Simulation summary

1. V3Se3S (Cm): MS-PBEl (remark: doubtful: it includes the strain energy of another functional's geometry) formation energy referenced to the C2/m phases of V3Se4 and V3S4 -108.1 meV/atom